We ran r2SCAN on MgHf2Pt3 [Imma] and found that its nearest-neighbour bond length d(Hf–Pt) is 2.75 Å and its nearest-neighbour bond length d(Mg–Pt) is 2.96 Å.
We ran r2SCAN on 6H perovskite NaBa3Os2O9 and found that its energy width of the spin-wave spectrum is 40 meV.
We ran r2SCAN+rVV10 shifted to the HSE06 gap on C16H24MnN6O10S4 [P-1] and found that its static index of refraction (electronic only) is 1.79, its ε_inf is 3.19, its refractive index at a wavelength of 589 nm is 1.84, its long-wavelength birefringence is 0.441, its Δn at 589 nm is 0.523 and its Abbe number Vd is 19.
When Pt3Ru on amorphous HfO2 is calculated with r2SCAN (remark: a learned potential made the glass), the Φm,vac (separated metal slab) is 5.139 eV and the unrelaxed work of adhesion is 1.626 J/m^2.
We ran HSE06+BSE on Y2SiCrO8 [I-4] (at 6 GPa) and found that its ground-state direct-exciton binding energy is 0.627 eV.
When Nb4MoIr5 [P4/mmm] is calculated with r2SCAN, the principal component of the electric field gradient at the molybdenum site is 2.67 ×10²¹ V/m², the Mo quadrupolar asymmetry parameter ηQ is 0.00, the magnitude of the Mo quadrupole coupling constant is 1.42 MHz and the highest nuclear quadrupole resonance frequency of molybdenum is 0.425 MHz.
When Yb3Ir4Ge13 [Pm-3n] is calculated with r2SCAN, the electronic density of states N(EF) with SO coupling is 0.97 per eV per atom.
When InAl4As3Sb2 [C2] is calculated with r2SCAN, the electron effective mass is 0.34 m0.
We ran r2SCAN with HSE06 band edges on Al on the Zn site (Al_Zn) in AgZn3GaS5 [P1] (site 1a at 0.5 0.34 1.0, in the growth that favours it most) and found that its E_f(q = +1, EF = E_VBM) is -1.26 eV, its E_f(q = 0, EF = E_VBM) is 1.55 eV and its E_f(q = -1, EF = E_VBM) is 4.72 eV.
We ran r2SCAN with HSE06 band edges on As on O's site in α-quartz SiO2 [P3221] (remark: further charges may be stable) and found that its ZPL position for hole capture by a center of charge -1 is 5.16 eV, its Franck–Condon shift for hole capture at charge -1 is 0.99 eV, its avg. phonon energy (h⁺ capture at q = -1) is 85 meV, its Huang–Rhys factor S (lower bound, hole capture, q = -1) is 11.7, its classical barrier for nonradiative hole capture in charge state -1 is 4.39 eV and its free-to-bound emission peak (radiative hole capture, initial q = -1) is 4.17 eV.
When ZrCuGeAs [P4/nmm] is calculated with r2SCAN, the optical reflectivity R at 450 nm is 46 %, the optical reflectivity R at 550 nm is 50 %, the optical reflectivity R at 633 nm is 49 % and the optical reflectivity R at 650 nm is 50 %.
We ran HSE06 with spin–orbit coupling on zirconium nickel tin half-Heusler and found that its σ/τ at zero doping and T = 300 K is 7.3e-05 ×10¹⁸ per Ω m s, its σ/τ at zero doping and T = 600 K is 0.055 ×10¹⁸ per Ω m s and its σ/τ at zero doping and T = 900 K is 0.63 ×10¹⁸ per Ω m s.
We ran r2SCANh on BaW3O10 [P2_1/c] and found that its calculated Eg^dir is 4.12 eV, its calculated Eg (with SOC) is 4.07 eV, its mass density is 7.20 g/cm3 and its energy relative to competing phases is 14 meV per atom.
When AgCuCrF6 [C2/c] is calculated with r2SCAN+U, the constant-volume specific heat capacity at 298 K is 0.563 J/g·K.
We ran r2SCAN with HSE06 band edges on Dy substituting for Cu in orthorhombic rubidium copper vanadium sulfide (RbCu2VS4) [Ama2, No. 40] (Wyckoff site 4b, x = 0.25, y = 0.4, z = 0.25, growth conditions minimizing the defect formation energy) (remark: further charges may be stable) and found that its energy of defect formation with the Fermi level at the gap centre is 2.25 eV.
When the (001) surface of Ti3Se4 [C2/m] (ending in half a plane of Se over half a plane of Ti, half a plane of Se and Ti) is calculated with r2SCAN, the surface energy γ is 0.82 J/m^2.
We ran r2SCAN on Na3Ag5F8 [R-3m] and found that its nearest-neighbour bond length d(Na–F) is 2.29 Å and its nearest-neighbour bond length d(Ag–F) is 2.40 Å.
When La2Cu4GaAl3 [P-4m2] is calculated with r2SCAN, the bulk elastic modulus is 89 GPa.
When RhPS [Pca2_1] is calculated with r2SCAN, the vibrational frequency with the highest IR intensity is 382 1/cm, the intensity of the strongest infrared line is 210 km/mol, the summed IR intensity ΣI_IR is 1007 km/mol and the wavenumber of the highest-lying longitudinal polar phonon is 483 1/cm.
When Y3Ga [P4/mmm] is calculated with LDA, the enthalpy of formation is -0.31 eV per atom.
When Ca2AgAu3Zn4 [P-4m2] is calculated with r2SCAN, the hyperbolic bandwidth is 0.00 eV and the average interband contribution to Im(ε) in the 800–2500 nm range is 49.
We ran r2SCAN on SrCuSi3 [I4mm] and found that its avg. Bader vol. (Sr) is 17.2 Å³, its avg. Bader vol. (Cu) is 15.9 Å³ and its avg. Bader vol. (Si) is 18.8 Å³.
When Ni9Zn2Sn [P4/mmm] is calculated with r2SCAN, the dNN(Ni–Ni) is 2.48 Å, the nearest-neighbour bond length d(Ni–Zn) is 2.48 Å and the nearest-neighbour bond length d(Ni–Sn) is 2.56 Å.
When Y4RuPt [C2/c] is calculated with r2SCAN, the elastic modulus c46 is 1.9 GPa.